Simulation summary

TiCoBi intermetallic (F-43m), (100) slab, spin-paired calculation by DFT-r2SCAN -> E<sub>surf</sub> 1.7 J/m2
Y<sub>6</sub>Rh<sub>5</sub>Cu intermetallic (Cmmm) by DFT-r2SCAN -> elastic stiffness C11 153 GPa, elastic stiffness C12 81.8 GPa, elastic stiffness C13 87.8 GPa, elastic stiffness C22 155 GPa, elastic stiffness C23 86.4 GPa, elastic stiffness C33 153 GPa
α-Nb<sub>2</sub>C (Pnma), temperature: 1600 by PET-MAD, by classical dynamics at 300 K -> linear thermal expansion coefficient at 300 K from molecular dynamics with a universal interatomic potential 4.9 ×10⁻⁶ K⁻¹
scheelite-type VScO<sub>4</sub>, N substitutional on O, growth conditions most conducive to defect formation by r2SCAN with HSE06 band edges (remark: further charges may be stable) -> defect formation energy E^f for a mid-gap Fermi level 3.55 eV
Ca<sub>4</sub>Pd<sub>3</sub>Ga intermetallic (Pmm2) by DFT-r2SCAN -> calculated band gap 0.0 eV
Sc<sub>3</sub>RhIr<sub>2</sub> intermetallic (P4/mmm) by DFT-r2SCAN -> DOS at E<sub>F</sub> with SOC 0.21 per eV per atom, cohesion energy calculated with SO coupling 6.10 eV atom⁻¹
SiB<sub>1.875</sub>C<sub>2.188</sub>N<sub>1.188</sub> glass (mass density 2.620 g cm⁻³) by r2SCAN+rVV10 (remark: a learned potential made the glass) -> constant-volume specific heat (harmonic approximation, 100 K) 0.153 J g⁻¹ K⁻¹, constant-volume specific heat (harmonic approximation, 150 K) 0.322 J g⁻¹ K⁻¹, constant-volume specific heat (harmonic approximation, 200 K) 0.500 J g⁻¹ K⁻¹, constant-volume specific heat (harmonic approximation, 250 K) 0.667 J g⁻¹ K⁻¹, constant-volume specific heat (harmonic approximation, 300 K) 0.816 J g⁻¹ K⁻¹, constant-volume specific heat (harmonic approximation, 400 K) 1.05 J g⁻¹ K⁻¹
HfRu2In (Fm-3m) by DFT (LDA) -> density of electronic states g(E) within roughly 0.2 eV on either side of the Fermi level 1.050 states/eV per atom, avg. Fermi velocity v<sub>F</sub> 2.912 10⁵ m/s, Voigt–Reuss–Hill shear modulus 86.83 GPa, Hill-averaged Young's modulus 230.2 GPa, elastic tensor component C<sub>11</sub> 308.4 GPa, elastic tensor component C<sub>12</sub> 175.3 GPa
HfPdSb (Pnma), 121Sb Mössbauer spectrum by DFT-r2SCAN -> δ(Sb) relative to InSb 2.77 mm/s, electric quadrupole interaction parameter eQV_zz for antimony -4.78 mm/s, EFG V<sub>zz</sub> (Sb) 10.9 ×10²¹ V/m², Sb quadrupolar asymmetry parameter η<sub>Q</sub> 0.81
PbSnB<sub>2</sub>O<sub>6</sub> (R-3), temperature: 300, mass of: Pb, mass: 87.6 by Boltzmann equation in the hybrid HSE06, with Pb's mass set to 87.6 -> ⟨κ<sub>l</sub>⟩ (300 K, BTE, HSE06, one element assigned a different mass) 4.97 W/(m·K), largest eigenvalue of the κ<sub>l</sub> tensor at 300 K (Peierls–Boltzmann equation, HSE06, mass of one species rescaled) 5.87 W/(m·K), lattice thermal conductivity along the least conductive direction at 300 K (BTE, HSE06, atomic mass of one element changed) 3.17 W/(m·K), ratio of maximum to minimum directional lattice thermal conductivity at 300 K from the Boltzmann transport equation with HSE06 and a modified atomic mass for one element 1.85, directionally averaged lattice thermal conductivity of the isotopically pure crystal at 300 K from the Boltzmann transport equation using HSE06, with an altered atomic mass for one element 5.03 W/(m·K), phonon ⟨Γ/ω⟩ at 300 K (HSE06, BTE, modified mass for one element) 2.10 %
CaYCu2Ge2 (P-3m1) by DFT-r2SCAN -> Ge NQCC (absolute value) 6.86 MHz, frequency of the uppermost Ge NQR line 1.14 MHz
InAl4BP6 (Cm) by MACE-MPA-0 (machine-learned potential) -> bulk modulus B<sub>0</sub> 90 GPa
LaPtSn intermetallic (P-6m2), -3.6% isotropic strain within the (11-20) plane by r2SCAN+rVV10 -> calculated band gap 0.0 eV
MgRh2 (Fd-3m) by DFT-PBEsol -> bulk modulus B<sub>0</sub> 169 GPa
Ga<sub>3</sub>In<sub>4</sub>P<sub>6</sub>As (Imm2), neutral P vacancy defect (site 3 of 6), 28-atom supercell, referenced to the pure elements by r2SCAN+D3(BJ) -> formation energy E<sub>f</sub> 2.7 eV
beryllium indium bromide (BeIn<sub>2</sub>Br<sub>4</sub>) (P2<sub>1</sub>/m) by r2SCAN+rVV10 -> formation energy relative to the convex hull 0.0 meV per atom, cohesion energy 3.08 eV atom⁻¹, density ρ 4.48 g cm⁻³
MgPd4Pt2 (C2/m) by DFT-r2SCAN -> occupation n_4d per Pd atom 9.4, E<sub>F</sub>-referenced center of mass of the occupied Pd 4d partial DOS -2.61 eV, occupation n_5d per Pt atom 9.0, E<sub>F</sub>-referenced center of mass of the occupied Pt 5d partial DOS -3.01 eV
Ba2CuAu4Ga3 (P-4m2) by DFT-r2SCAN -> occupation n_5p per Ba atom 6.0, E<sub>F</sub>-referenced center of mass of the occupied Ba 5p partial DOS -13.58 eV, occupation n_3d per Cu atom 9.8, E<sub>F</sub>-referenced center of mass of the occupied Cu 3d partial DOS -2.35 eV, occupation n_5d per Au atom 9.6, E<sub>F</sub>-referenced center of mass of the occupied Au 5d partial DOS -4.90 eV
Sr2ZnNpS5 (Cmc21) by DFT-r2SCAN -> absolute local spin moment on Np including SOC 2.75 μB
Hf–Zr–La–Mg–O glass (13.7 at.% Hf, 10.5 at.% Zr, 7.6 at.% La, 4.3 at.% Mg and 64 at.% O) by r2SCAN+rVV10 (remark: a learned potential made the glass) -> average Z*(Hf) 4.88 e, average Z*(La) 4.23 e, average Z*(Mg) 2.17 e, average Z*(O) -2.50 e, average Z*(Zr) 4.97 e
VInO<sub>4</sub>-V, Cl substitutional on O, Wyckoff position 4g (0.25, 0.12, 0.61) by DFT-HSE06 (remark: further charges may be stable) -> (+/0) thermodynamic transition level above the valence band edge 2.02 eV, (+/0) thermodynamic transition level below the conduction band edge 1.02 eV
FePtPdCo intermetallic (I-4m2) by SOGGA -> volume per atom 13 Å³/atom
MnIr3 (Pmm2) by DFT-r2SCAN -> mean Bader basin volume V<sub>Bader</sub> of Mn 9.5 Å^3, mean Bader basin volume V<sub>Bader</sub> of Ir 15.5 Å^3
magnesium zinc chloride (MgZn<sub>2</sub>Cl<sub>6</sub>) (Ibam) by r2SCAN+rVV10 -> Zn NQCC (absolute value) 4.77 MHz, frequency of the uppermost Zn NQR line 1.30 MHz